DFT results

BiThTe (P4/nmm, no. 129) / DFT-r2SCAN / total spin moment per formula unit 0.00 μB
TiVO4 (Pnc2) / DFT-r2SCAN / magnetic moment 1.00 μB per formula unit
Co2Pd3Mn4 (C2/m, no. 12) / DFT-r2SCAN (remark: another spin order may be lower) / net magnetic moment 19.25 μB per formula unit
MoWIr2Rh6Ni6 (I-42m) / r2SCAN+rVV10 (remark: another spin order may be lower) / total magnetic moment 6.83 μB/formula unit
AgNi4O5 (C2/m, no. 12) / DFT-r2SCAN / net magnetisation per formula unit 0.00 μB
K4NiO4 (C2/m, no. 12) / DFT-r2SCAN (remark: another spin order may be lower) / net moment 2.00 μB/formula unit
CsPaO3 (Pm-3m) / DFT-r2SCAN / magnetic moment 0.00 μB/formula unit
P4N4F8 (P21/c) / r2SCAN+rVV10 / net magnetic moment 0.00 μB per formula unit
Pt2SbTe2 (P6_3/mmc, no. 194) / DFT-r2SCAN / magnetic moment 0.00 μB/formula unit
Zn4In2Te5 (I41/amd) / r2SCAN+rVV10 / net magnetic moment 0.00 μB per formula unit
Fe2IrPt (I4/mmm, no. 139) / DFT-r2SCAN / magnetic moment per formula unit 0.00 μB
RbZn13 (Fm-3c, no. 226) / DFT-r2SCAN / net magnetisation per formula unit 0.00 μB
Bi3O3(OH)S (C2/m, no. 12) / r2SCAN+rVV10 / total magnetic moment 0.00 μB per formula unit
Mg2Ni9O13 (Cm, no. 8) / DFT-r2SCAN (remark: the magnetic order is undecided) / M_tot 0.07 μB per formula unit
CsBa5Ta4Nb2O18 (Pmmm, no. 47) / DFT-PBEsol / M_tot 0.00 μB per formula unit
MnWP2 (P6_3/mmc, no. 194) / DFT-r2SCAN (remark: other calculations of this phase find no net moment) / magnetic moment 2.51 μB per formula unit
zinc phosphinate (Zn(H2PO2)2) (Pmma, no. 51) / DFT-r2SCAN / magnetic moment per formula unit 0.00 μB
ilmenite sodium metaantimonate (R-3, no. 148) / optB86b-vdW / total spin moment 0.00 μB/formula unit
PrCuO2 (R-3m, no. 166) / DFT-HSE06 (remark: 4f moments left out) / net moment 0.00 μB/formula unit
SrC6F (P-3m1, no. 164) / DFT-r2SCAN / total magnetic moment 0.00 μB/formula unit
K2RuSbO6 (R-3, no. 148) / DFT-r2SCAN / total spin moment per formula unit 3.0 μB
LiMoO2 (Fd-3m, no. 227) / r2SCAN+U / total magnetic moment 0.00 μB per formula unit
Hg24Zn7RuSe32 (Fmm2, no. 42) / r2SCAN+rVV10 / net magnetic moment 0.00 μB/formula unit
CaFe3O4 (Pm-3m, no. 221) / AM05 (remark: another spin order may be lower) / net moment 12.00 μB/formula unit
CsPS3 (C222_1, no. 20) / r2SCAN+rVV10 / net magnetic moment 0.00 μB/formula unit
KFeO2 (Pna21) / r2SCAN+U+rVV10 / net magnetic moment 0.00 μB/formula unit
Sr2HoTaO6 (P21/c) / DFT-PBEsol (remark: 4f moments left out) / net moment 0.00 μB/formula unit
rubidium tetrafluorobromate(III) (RbBrF4) (I4/mcm, no. 140) / r2SCAN+U / total spin moment 0.00 μB/formula unit
Be2GaC (R-3m) / DFT-r2SCAN / magnetic moment 0.00 μB/formula unit
CoZrRuO6 (P-31c) / r2SCAN+U / magnetic moment per formula unit 0.00 μB
ZrNiPb (F-43m, no. 216) / DFT-r2SCAN / total magnetic moment per formula unit 0.00 μB
VCl2I (Cmcm, no. 63) / DFT-r2SCAN (remark: another spin order may be lower) / M_tot 2.0 μB per formula unit